Simulation summary

r2SCAN meta-GGA run on Ti2PtPdSi4 (space group Pm) finished: unit cell volume (Z = 1) = 117.9 Å³, volume per atom = 14.74 Å³
r2SCAN meta-GGA run on InAsO3 (space group R3m) finished: unit cell volume (hexagonal axes, Z = 3) = 233.7 Å³